Calculated properties

Crystal	Space group	Theory	Result
LaNb2Ga4	I4/mmm, No. 139	r²SCAN	average Bader volume per La atom 21.1 Å^3; average Bader volume per Nb atom 17.7 Å^3; average Bader volume per Ga atom 19.0 Å^3
Cu6AuSi2	C2/m, No. 12	r²SCAN	average Bader volume per Cu atom 11.8 Å^3; average Bader volume per Au atom 19.7 Å^3; average Bader volume per Si atom 13.2 Å^3